Simulation summary

PBEsol+DMFT run on Ni2CuSn in P4/mmm finished: γel = 6.712 mJ/(mol K²)
r²SCAN run on PtCu3 intermetallic in P63/mmc finished: lowest optical phonon frequency at Γ (imaginary shown as negative) = 71.18 cm⁻¹, direction-averaged CLTE at 300 K = 12.45 ppm/°C, linear thermal expansion coefficient perpendicular to the c axis at 300 K = 11.45 ppm/°C, CTE ∥ c at 300 K = 14.45 ppm/°C, overall Grueneisen parameter (T = 300 K) = 2.205, Cp(300 K) = 98.12 J/(mol K)
PBEsol+DMFT run on BaPd2InGe (barium palladium indium germanide) in P4/nmm finished: γel = 7.740 mJ/(mol K²)
r2SCAN+rVV10 run on melt-quenched amorphous In2O3-SnO2 (molar ratio 47.1:52.9) (remark: a learned potential made the glass) finished: phonon entropy Sph (T = 300 K) = 2.57 k_B per atom, zero-point energy = 63.5 meV/atom
r²SCAN run on spodiosite-type Ca2PO4Cl finished: S_vib at 50 K = 8.8 J/(mol K), S_vib at 100 K = 40.0 J/(mol K), S_vib at 200 K = 107.2 J/(mol K), S_vib at 298 K = 160.8 J/(mol K), S_vib at 600 K = 275.2 J/(mol K), S_vib at 1000 K = 370.4 J/(mol K)
r2SCAN, harmonic run on Ba4InTaO8 (barium indium tantalum oxide) in Cmmm finished: ratio of the frequencies just above and just below the lowest phonon gap in r2SCAN (1 for a gapless spectrum) = 1.03, E_ZPE (r2SCAN) = 48.0 meV/atom, S_vib(298 K, r2SCAN) = 388 J/(mol K)
r²SCAN run on ZrTi2Ni2 intermetallic in P4/mbm finished: hull distance = 90 meV/atom, cohesive energy Ec = 5.13 eV/atom, density of states at the Fermi energy = 0.91 per eV per atom, unenhanced Sommerfeld coefficient γ = 10.75 mJ/(mol K²), volumetric mass density = 6.59 g/cm^3
GGA-PBEsol run on InAgSTe in I212121 finished: lowest optical phonon frequency at Γ (imaginary shown as negative) = 18.54 cm⁻¹, direction-averaged CLTE at 300 K = 2.822 ppm/°C, overall Grueneisen parameter (T = 300 K) = 0.299, Cp(300 K) = 95.36 J/(mol K), absolute entropy at 298.15 K = 172.92 J/(mol K)
r²SCAN run on Ru2MoGe (ruthenium molybdenum germanide) in P4/mmm finished: hull distance = 69 meV/atom, cohesive energy Ec = 5.62 eV/atom, density of states at the Fermi energy = 0.62 per eV per atom, unenhanced Sommerfeld coefficient γ = 5.84 mJ/(mol K²), volumetric mass density = 10.99 g/cm^3
r²SCAN run on AcPdSi3 (actinium palladium silicide) in I4mm finished: hull distance = 0.0 meV/atom, cohesive energy Ec = 5.00 eV/atom, density of states at the Fermi energy = 0.23 per eV per atom, unenhanced Sommerfeld coefficient γ = 2.75 mJ/(mol K²), volumetric mass density = 7.18 g/cm^3, heat of formation with spin-orbit effects included = -0.675 eV/atom
r²SCAN run on Sc2Ni2Si (scandium nickel silicide) in C2/c finished: hull distance = 20 meV/atom, cohesive energy Ec = 5.12 eV/atom, density of states at the Fermi energy = 0.60 per eV per atom, unenhanced Sommerfeld coefficient γ = 7.05 mJ/(mol K²), volumetric mass density = 5.14 g/cm^3
r²SCAN run on Sc2Ag12Al7 in P-3 finished: hull distance = 59 meV/atom, cohesive energy Ec = 3.36 eV/atom, density of states at the Fermi energy = 0.35 per eV per atom, unenhanced Sommerfeld coefficient γ = 17.6 mJ/(mol K²), volumetric mass density = 7.25 g/cm^3
PBEsol+DMFT run on SrCaFe4Ge4 (strontium calcium iron germanide) in Cmmm finished: γel = 122.9 mJ/(mol K²)
PET-OMAD-S (machine-learned potential) run on Ag3InGa2O6 in C2/m finished: direction-averaged CLTE at 300 K = 8.657 ppm/°C, overall Grueneisen parameter (T = 300 K) = 1.310, Cp(300 K) = 245.6 J/(mol K), absolute entropy at 298.15 K = 288.0 J/(mol K)
PBEsol+DMFT run on FeIr3Rh intermetallic in Cm (remark: not the ground state) finished: γel = 41.845 mJ/(mol K²)
r2SCAN+rVV10 run on melt-quenched amorphous TiO2–Ta2O5–BaO (55.6 mol% TiO2, 23.5 mol% Ta2O5, 21 mol% BaO) (remark: a learned potential made the glass) finished: phonon entropy Sph (T = 300 K) = 2.47 k_B per atom, zero-point energy = 70.0 meV/atom